Electrons in hafnium zirconium palladium arsenide (HfZr2Pd4As4) [Pm, monoclinic] was studied in r2SCAN+SOC (remark: The undoped crystal's own electrons and holes change the coefficient by 10 μV/K or more up to 10²¹ per cm³ at 300 K, up to 10²¹ at 600 K and up to 10²¹ at 900 K, and the second set's often at heavier doping and lower temperature too. Those values, of which some even have their sign reversed, hang on the overlap, and on giving electrons and holes the same relaxation time. r2SCAN can close a real gap. HSE06 gives these bands no gap), where its Seebeck coefficient at 300 K (doping 1e+18 per cm³) equals -7 μV/K, its Seebeck coefficient at 300 K (doping 1e+19 per cm³) equals -8 μV/K, its Seebeck coefficient at 300 K (doping 1e+20 per cm³) equals -11 μV/K and its Seebeck coefficient at 300 K (doping 1e+21 per cm³) equals -20 μV/K.

thallium calcium rhodium iodide (TlCaRhI6) [P312, trigonal] was studied in PET-MAD-S 1.6 (machine-learned potential), where its elastic constant C44 equals 6.95 GPa, its Poisson's ratio (Hill average) equals 0.335, its longitudinal speed of sound in a polycrystal equals 1.999 km/s, its transverse speed of sound in a polycrystal equals 0.996 km/s and its elastic Debye temperature equals 96.15 K.

Li replacing Sr (LiSr) in Sr2GeO4 [Pna2_1, orthorhombic] (Wyckoff site 4a, x = 0.2, y = 0.71, z = 0.14) was studied in r2SCAN with HSE06 band edges, where its transition level above valence band (+1/-1) equals 0.85 eV and its transition level below conduction band (+1/-1) equals 4.62 eV.

C6H6O6U [Pnnm, orthorhombic] was studied in r2SCAN+rVV10, where its mean Bader basin volume (U) equals 14.9 Å³, its mean Bader basin volume (H) equals 6.1 Å³, its mean Bader basin volume (C) equals 9.8 Å³ and its mean Bader basin volume (O) equals 16.7 Å³.

Within r2SCAN with HSE06 band edges, Al on Si's site in Ga4SiO8 [C2/m] (in the growth that favours it most) (remark: further charges may be stable) is found to have a formation energy with Fermi level at valence band top (charge +1) of 0.82 eV, a formation energy with Fermi level at valence band top (charge 0) of 0.62 eV and a formation energy with Fermi level at valence band top (charge -1) of 1.86 eV.

Within DFT-r2SCAN, V2Sn [I4/mmm] (+4.5% biaxial strain in the (001) plane) is found to have a volume of 16.4 Å³/atom.

Within DFT-r2SCAN, the Ce-Cr-Al compound CeCr2Al20 [Fd-3m, cubic] is found to have a rms displacement along one axis at 0 K (Ce) of 0.033 Å, a rms displacement along one axis at 0 K (Cr) of 0.040 Å and a rms displacement along one axis at 0 K (Al) of 0.055 Å.

Within r2SCAN+SOC, holes in cesium lead chloride (Cs4PbCl6) [R-3c, rhombohedral] (remark: The holes are so heavy that they may hop rather than move in bands, which the calculation assumes) is found to have a Seebeck coefficient at 600 K (doping 1e+18 per cm³) of 761 μV/K, a Seebeck coefficient at 600 K (doping 1e+19 per cm³) of 562 μV/K, a Seebeck coefficient at 600 K (doping 1e+20 per cm³) of 363 μV/K and a Seebeck coefficient at 600 K (doping 1e+21 per cm³) of 154 μV/K.

Within DFT-r2SCAN, the Mg-In-Ga compound Mg7In2Ga2 [C2/m, monoclinic] is found to have a mean Bader charge (Mg) of 1.23 e, a mean Bader charge (In) of -1.37 e and a mean Bader charge (Ga) of -2.94 e.

the Y-Mg-Ag compound YMg5Ag2 [Immm, orthorhombic] was studied in DFT-r2SCAN, where its plasma frequency equals 5.14 eV, its rms Fermi velocity equals 6.90 ×10⁵ m/s, its resistivity times mean free path equals 13.5 ×10⁻¹⁶ Ω m², its lowest plasma frequency equals 5.01 eV, its highest plasma frequency equals 5.37 eV and its resistivity times mean free path along best axis equals 12.4 ×10⁻¹⁶ Ω m².

Within DFT-r2SCAN, HfGa2 [Cmmm] is found to have a field gradient Vzz (Hf) of 6.99 ×10²¹ V/m², a field gradient's asymmetry (Hf) of 0.51, a quadrupole coupling size (Hf) of 570 MHz and a highest NQR line (Hf) of 119 MHz.

Within DFT-r2SCAN, nabimusaite (KCa12Si4O18(SO4)2F) is found to have a strongest infrared line of 951 cm-1, a strongest infrared line's intensity of 4060 km/mol, a total infrared intensity of 27594 km/mol and a highest polar longitudinal frequency of 1169 cm-1.